Computed values

Ir1 K4 O4 (C2/m, no. 12) by r2SCAN -> C44 19.0 GPa, C55 19.9 GPa, C66 8.9 GPa, C15 8.7 GPa, C25 5.6 GPa, C35 14.7 GPa
Al1 Sb1 by HSEsol -> calculated lowest direct bandgap 2.36 eV [lab value: smallest direct gap 2.3 eV (zincblende, 295 K, critical point E0, electroreflectance)]
Sc2 Se4 Sr1 (Cmcm, no. 63) by r2SCAN+rVV10 and r2SCAN -> electron Fröhlich coupling constant 1.56, electron-polaron binding energy E_b 43 meV, electron polaron mass 0.77 mₑ, Fröhlich polaron coupling constant for holes 1.48, hole polaron stabilization energy 43 meV, polaron mass for holes 0.76 mₑ
Bi2Se3/InSe van der Waals heterostructure by HSE06 with r2SCAN's spin-orbit shift -> calculated band gap of the bottom layer 2.39 eV
β-(InxGa1−x)2O3 (x = 0.125)–β-Ga2O3 heterointerface, (001) orientation, at the in-plane lattice constant of β-Ga2O3 by a dielectric-dependent hybrid+SOC (remark: this method failed a lab check: barrier for holes) -> valence band discontinuity ΔE_v (positive if higher in the first layer) 0.010 eV
C1 N1 Na1 O1 (R3m, no. 160) by TASK -> TASK-calculated energy separation between the lowest direct gap and the fundamental gap 0.18 eV
Br6 Li2 Pu1 (P-31c, no. 163) by r2SCAN+rVV10 -> saturation magnetization 0.18 T
Cs2 Se3 Sn1 (C2/m, no. 12) by r2SCAN+rVV10 -> Cs root mean square displacement (1D RMSD) at 0 K 0.054 Å, Sn root mean square displacement (1D RMSD) at 0 K 0.043 Å, Se root mean square displacement (1D RMSD) at 0 K 0.056 Å
Bi1 Mn2 Te1 (P-6m2, no. 187) by r2SCAN -> Mn 3d projected DOS at the Fermi level (states/eV per Mn atom) 0.12, Bi 6s projected DOS at the Fermi level (states/eV per Bi atom) 0.008, Bi 6p projected DOS at the Fermi level (states/eV per Bi atom) 0.52, Te 5s projected DOS at the Fermi level (states/eV per Te atom) 0.014, Te 5p projected DOS at the Fermi level (states/eV per Te atom) 0.18
Cu1 S4 W1 (P2/c, no. 13), at 2 GPa by WC -> DOS within ~0.4 eV of E_F 0.500 states/eV per atom
Ba4 Pd4 Se1 Te3 (Imm2, no. 44) by r2SCAN -> mean atomic volume 28 Å^3/atom
Sc3AlN2 (P63/mmc) by r2SCAN -> r2SCAN BTE mean free path Λ_50 at 50% thermal conductivity accumulation at 300 K 23.1 nm, 4ph scattering rate Γ_4ph normalised by the total rate for heat-carrying modes at 300 K (BTE with r2SCAN force constants) 7.4 %, relative increase in r²SCAN κ_lat at T = 300 K on removing phonon-isotope scattering 0.03 %
Br4 Cl3 S1 Ti3 (P3, no. 143) by HSE06 -> calculated energy band gap of an isolated layer 2.41 eV
TiPd8 (I4/mmm) by r2SCAN -> formation enthalpy -0.4 eV/atom
tetragonal NbPd3(001) on top of tetragonal CuInS2(101) by r2SCAN+rVV10 (remark: this method failed a lab check: work of separation) -> W_sep 2.40 J m⁻²
Al2 Ru2 Sc1 (P4/mbm, no. 127) by r2SCAN -> optical dielectric constant (real part, 633 nm) -2.4, imaginary part of the dielectric function at 633 nm 23
Ge1 V1 (Cmcm, no. 63), no spin by r2SCAN -> formation enthalpy 0.0 eV/atom
LiAlSiO4·H2O (Pna21, no. 33), hole transport by HSE06+SOC (remark: The holes are so heavy that they may hop rather than move in bands, which the calculation assumes) -> Seebeck coefficient at 600 K and a carrier concentration of 1e+18 cm⁻³ 818 μV/K, Seebeck coefficient at 600 K and a carrier concentration of 1e+19 cm⁻³ 619 μV/K, Seebeck coefficient at 600 K and a carrier concentration of 1e+20 cm⁻³ 421 μV/K, Seebeck coefficient at 600 K and a carrier concentration of 1e+21 cm⁻³ 223 μV/K
Ba2 Hf1 Sc1 Se6 (Fm-3m, no. 225) by r2SCAN+rVV10 -> shortest Hf–Se distance 2.60 Å, shortest Sc–Se distance 2.60 Å, shortest Ba–Se distance 3.68 Å
Hf1 Ru2 Y1 (P4/mmm, no. 123) by r2SCAN -> shortest Hf–Ru distance 2.79 Å, shortest Y–Ru distance 2.95 Å
Be1 Te4 Zn3 (P-43m, no. 215) by HSE06, with r2SCAN's spin-orbit correction -> calculated band-gap energy (E_g) in the PV cell 2.50 eV
H2 K1 O2 P1 (C2/c, no. 15) by r2SCAN+rVV10 -> calculated energy gap 5.7 eV
Co1 Rh1 Ru6 (Pm-3, no. 200) by SevenNet-l3i5 (machine-learned potential) -> mean atomic volume 14 Å^3/atom
B1 La2 Pd4 Pt2 (I4/mmm, no. 139), +2% biaxial strain in the (001) plane by r2SCAN -> cell parameter a 6.190 Å, unit-cell parameter c 8.366 Å, mass density 11.44 g cm⁻³, average nearest-neighbor distance 2.383 Å, minimum distance from La to its nearest neighbors 3.029 Å, maximum first-shell La–neighbour separation r_max 3.095 Å